Calculated properties

orthorhombic Cs(NH₃)NH₂ in Pnma, orthorhombic by r²SCAN shifted to the HSE06 gap => na(589 nm) 1.63, refractive index nb at 589 nm 1.70, n (E ∥ c, λ = 589 nm) 1.63